PET-OMAD-S (machine-learned potential) predicts that Sr₃PbTe₄ [Pm-3m] (remark: doubtful: the cell and its end members may not have kept one structure) has a SrTe–PbTe mixing energy (Fm-3m endmembers as reference) of 3.555 meV/atom.